First-principles data

formula, space group, system, functional, ⟨δ⟩ relative to CaSnO₃ or SnO₂ [mm/s]
SrMgSn₃, "I4̄m2, No. 119", 119Sn Mössbauer spectrum, DFT-r2SCAN, 2.37
La2RhPt4Sn3, P-4m2, 119Sn Mössbauer spectrum, DFT-r2SCAN, 1.62
Sr₂Cu₂Sn₃, "Cmcm, No. 63", 119Sn Mössbauer spectrum, DFT-r2SCAN, 1.96
YNb6Sn6, Immm, 119Sn Mössbauer spectrum, DFT-r2SCAN, 1.80
InSn5Se6, C2/m, 119Sn Mössbauer spectrum, r2SCAN+rVV10, 3.63
CsMnSn₃O₈, "P1, No. 1", 119Sn Mössbauer spectrum, DFT-r2SCAN, 0.21
La2MgSn9, P4/mmm, 119Sn Mössbauer spectrum, DFT-r2SCAN, 2.57
Ba2MgPt4Sn3, P-4m2, 119Sn Mössbauer spectrum, DFT-r2SCAN, 1.75
Ca₂MgSn₈, "P4/mmm, No. 123", 119Sn Mössbauer spectrum, DFT-r2SCAN, 2.58
Sc2Zn3Sn3, Pmmm, 119Sn Mössbauer spectrum, DFT-r2SCAN, 2.07